DFT results

Task: estimate the an index that was given by hand result for rhombohedral Ca1 Hf1 N2 (space group R-3m) (gap: HSE06, wavelength: 365, pitch: 164, height: 292) (remark: with an index that was given by hand).
Answer: efficiency of a flat lens's zone at 365 nm 13 %, film's refractive index n at 365 nm 3.20 and film's extinction coefficient k at 365 nm 0.80

Task: estimate the Meep, on r2SCAN with the gap of HSE06 result for orthorhombic BiTaO4.
Answer: efficiency of a flat lens's zone at 365 nm 83.1 %